DFT results

1. tetragonal Ca3AuIn2 [P4/mmm]: DFT-r2SCAN states at the Fermi level 0.55 per eV per atom
2. monoclinic Ba2Pt6AlGe [C2/m]: DFT-r2SCAN states at the Fermi level per eV per atom of its element (Ba 5d) 0.16, states at the Fermi level per eV per atom of its element (Pt 5d) 0.22, states at the Fermi level per eV per atom of its element (Al 3p) 0.29, states at the Fermi level per eV per atom of its element (Ge 4s) 0.058, states at the Fermi level per eV per atom of its element (Ge 4p) 0.36
3. Na2PdF5 [C2/m], start: r²SCAN: G0W0 from r2SCAN band gap by G0W0 from r2SCAN 2.22 eV, least direct gap within one spin by G0W0 from r2SCAN 2.26 eV, splitting of the conduction edge between the spins by G0W0 from r2SCAN 0.00 eV, splitting of the valence edge between the spins by G0W0 from r2SCAN 0.00 eV
4. tetragonal Ba2PdH4 [I4/mmm]: DFT-PBEsol shear modulus (Hill average) 12.60 GPa, Young's modulus (Hill average) 33.69 GPa, elastic constant C11 68.42 GPa, elastic constant C12 19.35 GPa, elastic constant C13 20.89 GPa
5. tetragonal Cs2CeSe2I2 [I4/mmm]: DFT-HSE06 calculated band gap 0.94 eV
6. trigonal SrCdZnSb2 [P3m1]: DFT-r2SCAN magnetic moment 0.00 μB per atom
7. InAl3As2Sb2 [R3m], on the lattice of InAl3P2Sb2: DFT-HSE06 calculated band gap 1.34 eV
8. Fe17O18 [P-1]: r2SCAN+U energy above hull 32 meV/atom, density 5.67 g/cm³
9. orthorhombic Fe2IrZn [Cmmm], 120° magnetic spiral: DFT-HSE06 magnetic moment 0.00 μB per atom
10. InAs0.0625Sb0.9375/Hg0.25Mg0.75Te on Hg0.25Mg0.75Te(110): HSE06 + spin-orbit coupling (remark: a layer has next to no gap) hole barrier from the first layer into the second 1.143 eV, calculated first layer's gap 0.016 eV, calculated second layer's gap 1.845 eV
11. β-Mn2V2O7: r2SCAN+U electron effective mass 2.40 electron masses
12. MgTe [F-43m], at 4.5 GPa: DFT-r2SCAN hole mass (harmonic mean over directions) 0.453 m_e
13. monoclinic ordered Ti2In0.5Al0.5 [C2/m]: DFT-r2SCAN quadrupole coupling size (Al) 7.64 MHz, highest NQR line (Al) 2.27 MHz
14. BaNiCuGe [R3m]: DFT-r2SCAN reflectance (450 nm) 34 %, reflectance (550 nm) 51 %, reflectance (633 nm) 51 %, reflectance (650 nm) 52 %
15. monoclinic InGaZnO4 [P2/m], defect pair of an O monovacancy and an Al-on-Ga substitution, ordered alloy: DFT-HSE06 binding energy (positive if they attract) (Fermi level at the valence band's top) 0.10 eV, binding energy (positive if they attract) (Fermi level at mid-gap) 0.10 eV, binding energy (positive if they attract) (Fermi level at the conduction band's bottom) 0.07 eV, binding energy (positive if they attract) (between neutral defects) 0.07 eV
16. 4H(a)-TaSe2, (0001)-plane biaxial strain: -1%: DFT-r2SCAN density of states within about 0.4 eV of the Fermi level 0.624 states/eV per atom
17. SmCu3Fe4O12 [Im-3]: r2SCAN+U nearest neighbours (Cu–O) 1.86 Å, nearest neighbours (Fe–O) 2.00 Å, nearest neighbours (Sm–O) 2.60 Å
18. breathing pyrochlore CuInCr4S8: r2SCAN and PBEsol+U highest polar longitudinal frequency 391 cm-1
19. tetragonal Sc2Co5GaB2 [P4/mbm]: DFT-r2SCAN (remark: metallic, and in good metals electrons carry most of the heat) bulk over shear modulus 1.59, longitudinal sound speed 6.92 km/s, transverse sound speed 4.05 km/s, mean sound speed 4.49 km/s, Debye temperature 599 K, minimum lattice thermal conductivity 1.7 W/(m K)
20. Pb3CdSeTe3 [Amm2]: DFT-r2SCAN lowest optical phonon at the zone centre (negative if imaginary) 30.42 cm⁻¹
21. tetragonal CrFe2GaC [P4/mmm]: DFT-r2SCAN density of states within about 0.4 eV of the Fermi level 0.665 states/eV per atom, spin polarisation near the Fermi level -30.29 %, highest zone-centre vibration of the computed cell 711.5 cm⁻¹, largest spin moment on one atom 2.227 μB
22. triclinic B3NO6 [P1]: G0W0 from HSE06 least direct gap by G0W0 from HSE06 6.16 eV, excess of the least direct gap over the band gap by G0W0 from HSE06 0.00 eV
23. hexagonal La2O3, Cr-on-La substitution: r2SCAN with HSE06 band edges unpaired electrons (charge -3) 4
24. tetragonal TaVIr6Al4 [I4/mmm], uniaxially strained by -1.2% along [001]: DFT-PBEsol density of states within about 0.4 eV of the Fermi level 0.379 states/eV per atom, energy relative to the unstrained cell 1.604 meV/atom, uniaxial stress, positive in tension -3.097 GPa